Calculated properties

hybrid DFT (HSE06) gives Nb2WCN2 [Pm, No. 6] a conventional cell volume (Z = 1) of 63.63 Å³.
DFT (PBEsol) gives Ru [Fm-3m] a conventional cell volume (4 atoms) of 53.56 Å³ and a volume per atom of 13.39 Å³.
DFT (r2SCAN) gives Ti6PdSb [Pm-3, No. 200] a conventional cell volume (8 atoms) of 134.2 Å³ and a volume per atom of 16.78 Å³.
r2SCAN+SOC gives Zr4Ti2VBi [Amm2, No. 38] a conventional cell volume of 328.7 Å³ and a number of atoms in the cell of 16.
DFT (r2SCAN) gives Ba2ZrNbO6 [P4/mmm] a conventional cell volume (10 atoms) of 143.3 Å³ and a volume per atom of 14.33 Å³.
PBEsol+D3(BJ) predicts that LaCl3 [P63/mmc] has a conventional cell volume (8 atoms) of 185.3 Å³.
DFT (r2SCAN) gives In4PAs2Sb [Amm2, No. 38] a conventional cell volume of 471.3 Å³ and a number of formula units Z of 2.
vdW-DF-C09 predicts that ScSe [P63/mmc] has a conventional cell volume of 80.38 Å³, a number of formula units Z of 2 and a volume per atom of 20.10 Å³.